| crystal | symmetry | case | method | remark | result |
|---|---|---|---|---|---|
| Ba2InO | Cmcm | - | r2SCAN+rVV10 | - | spectral reflectance R(λ) at 450 nm 43 %; spectral reflectance R(λ) at 550 nm 49 %; spectral reflectance R(λ) at 633 nm 50 %; spectral reflectance R(λ) at 650 nm 49 % |
| BaSrLu2Se6 | Cm | - | r2SCAN+D3(BJ) | doubtful: it includes the strain energy of another functional's geometry | formation energy per atom -1.92 eV per atom |
| Na2SnGeP2 | P3m1 | - | HSE06 | - | calculated direct band gap 1.57 eV; calculated band-gap energy (incl. SOC) 1.02 eV; calculated minimum direct band gap with spin-orbit coupling 1.56 eV |
| PuNTe | P4/nmm | - | LDA | - | net magnetic moment μ 1.15 μB per atom |
| Y2TiAl3 | R-3m | - | r²SCAN | - | formation energy per atom -0.49 eV per atom |
| Y3ZrZn2 | P4/mmm | - | r²SCAN | - | largest sphere-integrated spin magnetic moment 0.75 μB |
| YSc3Ga2 | Pmc21 | - | r²SCAN | - | calculated VBM–CBM gap 0.00 eV |
| AgCuCdSiTe4 | I-4 | copper-site vacancy | r2SCAN+rVV10 with HSE06 band edges | - | (-/0) charge transition level above the VBM 0.04 eV; (-/0) charge transition level below the CBM 1.13 eV |
| SnGeSeS | P21/m | - | r2SCAN+rVV10 | - | G 20 GPa; Young's modulus of elasticity 48 GPa |
| CuAsO4 | C2/m | silicon incorporated on the arsenic sublattice, assuming phase equilibrium with the bulk decomposition products | r2SCAN+rVV10 with HSE06 band edges | further charges may be stable | formation energy at the VBM for charge state -1 3.12 eV |
| (110) Zn3TeS2 surface | Cmc21 | - | r2SCAN+rVV10 | - | valence band maximum below the vacuum level 6.09 eV |
| LaY2RhPd2Sn3 | Amm2 | - | r²SCAN | - | K0 101 GPa |